[AM05] BaSrIn [F-43m]: lowest optical phonon frequency at Γ (imaginary shown as negative) = 87.08 cm⁻¹